Simulation summary

With r2SCAN, we obtain for orthorhombic CrMn3Ni2 in Amm2 (biaxially strained by +2.4% in the (001) plane, cell otherwise fixed) a density of states within about 0.2 eV of the Fermi energy of 1.331 states/eV per atom, an E(ε) − E(0) of 22.41 meV atom⁻¹ and a half-trace of the in-plane stress tensor (compression negative) of 13.48 GPa.

With r2SCAN, we obtain for LaMn4Al8 in I4/mmm a N(EF) of 0.34 per eV per atom.

Calculations on electrons in Li4Sr3Sb4 in Immm with r²SCAN + spin-orbit coupling (remark: The undoped crystal's own electrons and holes change the coefficient by 10 μV/K or more up to 10²⁰ per cm³ at 300 K, up to 10²⁰ at 600 K and up to 10²⁰ at 900 K, and the second set's often at heavier doping and lower temperature too. Those values hang on the overlap, and on giving electrons and holes the same relaxation time. r2SCAN can close a real gap. HSE06 gives these bands no gap) yield a thermopower at 900 K for a doping level of 1e+18 cm⁻³ of -10 μV K⁻¹, a thermopower at 900 K for a doping level of 1e+19 cm⁻³ of -11 μV K⁻¹, a thermopower at 900 K for a doping level of 1e+20 cm⁻³ of -18 μV K⁻¹ and a thermopower at 900 K for a doping level of 1e+21 cm⁻³ of -38 μV K⁻¹.

Calculations on trigonal Ga2Zn7 in P-31m with r2SCAN yield a wavelength at the reflectance minimum of 490 nm and a dip reflectance of 77 %.

Calculations on tetragonal CoGaTi4 in P4/mcc with r2SCAN yield an average atomic basin volume of titanium from Bader analysis of 13.5 Å³, an average atomic basin volume of cobalt from Bader analysis of 19.2 Å³ and an average atomic basin volume of gallium from Bader analysis of 21.3 Å³.

With r²SCAN with HSE06 band edges, we obtain for interstitial H in Bi12GeO20 in I23 (in the growth that favours it most) an energy of formation for net charge +1 with the electron chemical potential at the VBM of -1.55 eV and an energy of formation for net charge -1 with the electron chemical potential at the VBM of 4.24 eV.

With r2SCAN, we obtain for orthorhombic Ge5Pb in Imm2 a density of states within about 0.2 eV of the Fermi energy of 0.052 states/eV per atom.

Calculations on MgPd4Zn2Sn in P4/mmm with r2SCAN yield an EFG tensor eigenvalue Vzz for Mg of 0.06 ×10²¹ V/m², a ηQ(Mg) of 0.00, a size of the Mg NMR quadrupolar coupling CQ of 0.299 MHz, a highest zero-field quadrupole resonance frequency of the Mg nuclei of 0.090 MHz, an EFG tensor eigenvalue Vzz for Pd of 1.41 ×10²¹ V/m² and a ηQ(Pd) of 0.31.

With r²SCAN+rVV10, we obtain for Pd3Te2(021) [Cmcm] on TiSi(110) [Pnma] a W_sep of 2.39 J m-2, a minimum interfacial distance of 2.30 Å and a ΔΦ (film relative to the substrate) of 0.44 eV.

With r²SCAN+rVV10, we obtain for Hf0.8Zr0.2O0.8N0.8 glass (remark: a learned potential made the glass) a harmonic cV at 500 K of 0.313 J/(g K) and a harmonic cV at 600 K of 0.323 J/(g K).

Calculations on rhombohedral Nb3Ta4 in R-3m with r2SCAN yield a wavelength at the reflectance minimum of 580 nm and a dip reflectance of 42 %.

Calculations on tetragonal AuNVZr2 in P4/mmm with PBEsol yield a density of states within about 0.2 eV of the Fermi energy of 0.765 states/eV per atom, a VRH shear modulus G of 82.50 GPa, a Hill Young's modulus EH of 216.4 GPa, an elastic constant C11 of 326.5 GPa, an elastic constant C12 of 102.0 GPa and an elastic constant C13 of 119.8 GPa.

With r2SCAN, we obtain for tetragonal Fe3H20Mg5 in I-4 a theoretical density of 2.61 g/cm^3, a decomposition energy ΔEd (compound minus competing phases) of 44 meV atom⁻¹ and an E_coh of 2.69 eV per atom.

In experiments on AuITe (P21/c), the optical gap is 0.9 eV (approximate value, spectral reflectance). Calculations on monoclinic AuITe in P21/c (geometry optimized at the r²SCAN+rVV10 level) with B3LYP (remark: it relaxed far from the starting structure) yield a computed smallest direct band-gap energy Eg,dir of 1.84 eV.

Calculations on monoclinic As4NiRu3 in Pm with r2SCAN yield a computed band-gap energy of 0.00 eV.

With r2SCAN, we obtain for tetragonal CaLi2O4Si in I-42m a total (electronic + ionic) dielectric constant of 9.1.